Simulation summary

| Formula | Symmetry | Functional | Result |
|---|---|---|---|
| Y₄CoAl₃W₄O₂₄ | P1, No. 1 | r2SCAN+rVV10 | volume of the conventional unit cell (Z = 1) 392.8 Å³; volume per atom 10.91 Å³ |
| AlGaP2 | P-4m2 | GFN1-xTB (tight binding) | unit cell volume 87.69 Å³; number of atoms in the cell 4 |